DFT results

HSE06 predicts that cubic Pb₂AlNbO₆ (space group Fm3̄m, No. 225) (uniaxial [110] strain of -1.2%) has a calculated energy gap of 3.59 eV.